Calculated properties

Formula; Symmetry; Case; Theory; Remark; Result
LaInTe2; Amm2; electrons; r2SCAN + spin-orbit coupling; The undoped crystal's own electrons and holes change the coefficient by 10 μV/K or more up to 10¹⁹ per cm³ at 600 K and up to 10¹⁹ at 900 K, and the second set's often at heavier doping and lower temperature too. Those values hang on the gap, and on giving electrons and holes the same relaxation time. r2SCAN usually makes a gap too narrow. HSE06 gives these bands a gap of 0.41 eV; "S at carrier concentration 1e+18 cm⁻³ and T = 300 K -430 μV K⁻¹; S at carrier concentration 1e+19 cm⁻³ and T = 300 K -236 μV K⁻¹; S at carrier concentration 1e+20 cm⁻³ and T = 300 K -75 μV K⁻¹; S at carrier concentration 1e+21 cm⁻³ and T = 300 K -34 μV K⁻¹"
HfTiS4; P2/m; hole carriers; HSE06 + spin-orbit coupling; -; "S at carrier concentration 1e+18 cm⁻³ and T = 300 K 571 μV K⁻¹; S at carrier concentration 1e+19 cm⁻³ and T = 300 K 373 μV K⁻¹; S at carrier concentration 1e+20 cm⁻³ and T = 300 K 183 μV K⁻¹; S at carrier concentration 1e+21 cm⁻³ and T = 300 K 50 μV K⁻¹"
YRh3Si2; Imma; holes; r2SCAN + spin-orbit coupling; The undoped crystal's own electrons and holes change the coefficient by 10 μV/K or more up to 10²¹ per cm³ at 300 K, up to 10²¹ at 600 K and up to 10²¹ at 900 K, and the second set's often at heavier doping and lower temperature too. Those values hang on the overlap, and on giving electrons and holes the same relaxation time; "S at carrier concentration 1e+18 cm⁻³ and T = 300 K 9 μV K⁻¹; S at carrier concentration 1e+19 cm⁻³ and T = 300 K 9 μV K⁻¹; S at carrier concentration 1e+20 cm⁻³ and T = 300 K 9 μV K⁻¹; S at carrier concentration 1e+21 cm⁻³ and T = 300 K 8 μV K⁻¹"
Ga2Se2S; Cc; hole carriers; HSE06 + spin-orbit coupling; -; "S at carrier concentration 1e+18 cm⁻³ and T = 300 K 516 μV K⁻¹; S at carrier concentration 1e+19 cm⁻³ and T = 300 K 321 μV K⁻¹; S at carrier concentration 1e+20 cm⁻³ and T = 300 K 151 μV K⁻¹; S at carrier concentration 1e+21 cm⁻³ and T = 300 K 60 μV K⁻¹"
Na2CdSn; P63/mmc; holes; r2SCAN + spin-orbit coupling; The undoped crystal's own electrons and holes change the coefficient by 10 μV/K or more up to 10²⁰ per cm³ at 300 K, up to 10²⁰ at 600 K and up to 10²⁰ at 900 K, and the second set's often at heavier doping and lower temperature too. Those values, of which some even have their sign reversed, hang on the overlap, and on giving electrons and holes the same relaxation time. r2SCAN can close a real gap; "S at carrier concentration 1e+18 cm⁻³ and T = 300 K -4 μV K⁻¹; S at carrier concentration 1e+19 cm⁻³ and T = 300 K -3 μV K⁻¹; S at carrier concentration 1e+20 cm⁻³ and T = 300 K 9 μV K⁻¹; S at carrier concentration 1e+21 cm⁻³ and T = 300 K 28 μV K⁻¹"
AsSe2; C2/m; holes; HSE06 + spin-orbit coupling; -; "S at carrier concentration 1e+18 cm⁻³ and T = 300 K 576 μV K⁻¹; S at carrier concentration 1e+19 cm⁻³ and T = 300 K 379 μV K⁻¹; S at carrier concentration 1e+20 cm⁻³ and T = 300 K 190 μV K⁻¹; S at carrier concentration 1e+21 cm⁻³ and T = 300 K 55 μV K⁻¹"
Na2UTeO7; Ama2; hole carriers; HSE06 + spin-orbit coupling; The holes are so heavy that they may hop rather than move in bands, which the calculation assumes; "S at carrier concentration 1e+18 cm⁻³ and T = 300 K 745 μV K⁻¹; S at carrier concentration 1e+19 cm⁻³ and T = 300 K 546 μV K⁻¹; S at carrier concentration 1e+20 cm⁻³ and T = 300 K 349 μV K⁻¹; S at carrier concentration 1e+21 cm⁻³ and T = 300 K 155 μV K⁻¹"
Ti2GeO6; P42/mnm; hole carriers; HSE06 + spin-orbit coupling; -; "S at carrier concentration 1e+18 cm⁻³ and T = 300 K 565 μV K⁻¹; S at carrier concentration 1e+19 cm⁻³ and T = 300 K 368 μV K⁻¹; S at carrier concentration 1e+20 cm⁻³ and T = 300 K 180 μV K⁻¹; S at carrier concentration 1e+21 cm⁻³ and T = 300 K 51 μV K⁻¹"
thorium diarsenide (ThAs2); Pnma; CB electrons; r2SCAN + spin-orbit coupling; The undoped crystal's own electrons and holes change the coefficient by 10 μV/K or more up to 10²⁰ per cm³ at 300 K, up to 10²⁰ at 600 K and up to 10²⁰ at 900 K, and the second set's often at heavier doping and lower temperature too. Those values, of which some even have their sign reversed, hang on the overlap, and on giving electrons and holes the same relaxation time. r2SCAN can close a real gap. HSE06 gives these bands no gap; "S at carrier concentration 1e+18 cm⁻³ and T = 300 K 19 μV K⁻¹; S at carrier concentration 1e+19 cm⁻³ and T = 300 K 16 μV K⁻¹; S at carrier concentration 1e+20 cm⁻³ and T = 300 K -15 μV K⁻¹; S at carrier concentration 1e+21 cm⁻³ and T = 300 K -29 μV K⁻¹"
Y4N2Te2Se; C2/m; hole carriers; HSE06 + spin-orbit coupling; -; "S at carrier concentration 1e+18 cm⁻³ and T = 300 K 485 μV K⁻¹; S at carrier concentration 1e+19 cm⁻³ and T = 300 K 290 μV K⁻¹; S at carrier concentration 1e+20 cm⁻³ and T = 300 K 122 μV K⁻¹; S at carrier concentration 1e+21 cm⁻³ and T = 300 K 24 μV K⁻¹"
C10H18CaO5; P-1; electrons; r2SCAN + spin-orbit coupling; The electrons are so heavy that they may hop rather than move in bands, which the calculation assumes; "S at carrier concentration 1e+18 cm⁻³ and T = 300 K -713 μV K⁻¹; S at carrier concentration 1e+19 cm⁻³ and T = 300 K -515 μV K⁻¹; S at carrier concentration 1e+20 cm⁻³ and T = 300 K -316 μV K⁻¹; S at carrier concentration 1e+21 cm⁻³ and T = 300 K -118 μV K⁻¹"
ErNiBC; P4/nmm; CB electrons; r2SCAN + spin-orbit coupling; The undoped crystal's own electrons and holes change the coefficient by 10 μV/K or more up to 10²¹ per cm³ at 300 K, up to 10²¹ at 600 K and up to 10²¹ at 900 K, and the second set's often at heavier doping and lower temperature too. Those values, of which some even have their sign reversed, hang on the overlap, and on giving electrons and holes the same relaxation time. r2SCAN can close a real gap; "S at carrier concentration 1e+18 cm⁻³ and T = 300 K -2 μV K⁻¹; S at carrier concentration 1e+19 cm⁻³ and T = 300 K -2 μV K⁻¹; S at carrier concentration 1e+20 cm⁻³ and T = 300 K -2 μV K⁻¹; S at carrier concentration 1e+21 cm⁻³ and T = 300 K 2 μV K⁻¹"
Li2Pt(OH)6; P-3; electrons; r2SCAN + spin-orbit coupling; -; "S at carrier concentration 1e+18 cm⁻³ and T = 300 K -666 μV K⁻¹; S at carrier concentration 1e+19 cm⁻³ and T = 300 K -468 μV K⁻¹; S at carrier concentration 1e+20 cm⁻³ and T = 300 K -273 μV K⁻¹; S at carrier concentration 1e+21 cm⁻³ and T = 300 K -101 μV K⁻¹"
InAsSe3; C2/m; hole carriers; HSE06 + spin-orbit coupling; -; "S at carrier concentration 1e+18 cm⁻³ and T = 300 K 604 μV K⁻¹; S at carrier concentration 1e+19 cm⁻³ and T = 300 K 405 μV K⁻¹; S at carrier concentration 1e+20 cm⁻³ and T = 300 K 204 μV K⁻¹; S at carrier concentration 1e+21 cm⁻³ and T = 300 K 36 μV K⁻¹"
post-aragonite barium carbonate; -; CB electrons; r2SCAN + spin-orbit coupling; -; "S at carrier concentration 1e+18 cm⁻³ and T = 300 K -755 μV K⁻¹; S at carrier concentration 1e+19 cm⁻³ and T = 300 K -557 μV K⁻¹; S at carrier concentration 1e+20 cm⁻³ and T = 300 K -361 μV K⁻¹; S at carrier concentration 1e+21 cm⁻³ and T = 300 K -180 μV K⁻¹"
KCN; Pmmn; electrons; r2SCAN + spin-orbit coupling; -; "S at carrier concentration 1e+18 cm⁻³ and T = 300 K -549 μV K⁻¹; S at carrier concentration 1e+19 cm⁻³ and T = 300 K -352 μV K⁻¹; S at carrier concentration 1e+20 cm⁻³ and T = 300 K -170 μV K⁻¹; S at carrier concentration 1e+21 cm⁻³ and T = 300 K -69 μV K⁻¹"
tellurium dioxide (TeO2); P-1; CB electrons; HSE06 + spin-orbit coupling; -; "S at carrier concentration 1e+18 cm⁻³ and T = 300 K -604 μV K⁻¹; S at carrier concentration 1e+19 cm⁻³ and T = 300 K -408 μV K⁻¹; S at carrier concentration 1e+20 cm⁻³ and T = 300 K -228 μV K⁻¹; S at carrier concentration 1e+21 cm⁻³ and T = 300 K -83 μV K⁻¹"
ThGa2; P6/mmm; hole carriers; r2SCAN + spin-orbit coupling; The undoped crystal's own electrons and holes change the coefficient by 10 μV/K or more up to 10²¹ per cm³ at 300 K, up to 10²¹ at 600 K and up to 10²¹ at 900 K, and the second set's often at heavier doping and lower temperature too. Those values, of which some even have their sign reversed, hang on the overlap, and on giving electrons and holes the same relaxation time. r2SCAN can close a real gap; "S at carrier concentration 1e+18 cm⁻³ and T = 300 K -37 μV K⁻¹; S at carrier concentration 1e+19 cm⁻³ and T = 300 K -37 μV K⁻¹; S at carrier concentration 1e+20 cm⁻³ and T = 300 K -37 μV K⁻¹; S at carrier concentration 1e+21 cm⁻³ and T = 300 K 12 μV K⁻¹"
ZnGaAlO4; Imma; hole carriers; r2SCAN + spin-orbit coupling; -; "S at carrier concentration 1e+18 cm⁻³ and T = 300 K 776 μV K⁻¹; S at carrier concentration 1e+19 cm⁻³ and T = 300 K 578 μV K⁻¹; S at carrier concentration 1e+20 cm⁻³ and T = 300 K 381 μV K⁻¹; S at carrier concentration 1e+21 cm⁻³ and T = 300 K 196 μV K⁻¹"
KAl(BH4)4; Fddd; CB electrons; r2SCAN + spin-orbit coupling; -; "S at carrier concentration 1e+18 cm⁻³ and T = 300 K -625 μV K⁻¹; S at carrier concentration 1e+19 cm⁻³ and T = 300 K -427 μV K⁻¹; S at carrier concentration 1e+20 cm⁻³ and T = 300 K -236 μV K⁻¹; S at carrier concentration 1e+21 cm⁻³ and T = 300 K -85 μV K⁻¹"
Ba2La2ZnW2O12; R-3; CB electrons; HSE06 + spin-orbit coupling; -; "S at carrier concentration 1e+18 cm⁻³ and T = 300 K -741 μV K⁻¹; S at carrier concentration 1e+19 cm⁻³ and T = 300 K -543 μV K⁻¹; S at carrier concentration 1e+20 cm⁻³ and T = 300 K -344 μV K⁻¹; S at carrier concentration 1e+21 cm⁻³ and T = 300 K -146 μV K⁻¹"
germanium diselenide (GeSe2); Ibam; CB electrons; HSE06 + spin-orbit coupling; -; "S at carrier concentration 1e+18 cm⁻³ and T = 300 K -394 μV K⁻¹; S at carrier concentration 1e+19 cm⁻³ and T = 300 K -205 μV K⁻¹; S at carrier concentration 1e+20 cm⁻³ and T = 300 K -65 μV K⁻¹"
lithium cyanamide (Li2CN2); I4/mmm; hole carriers; r2SCAN + spin-orbit coupling; -; "S at carrier concentration 1e+18 cm⁻³ and T = 300 K 624 μV K⁻¹; S at carrier concentration 1e+19 cm⁻³ and T = 300 K 427 μV K⁻¹; S at carrier concentration 1e+20 cm⁻³ and T = 300 K 235 μV K⁻¹; S at carrier concentration 1e+21 cm⁻³ and T = 300 K 81 μV K⁻¹"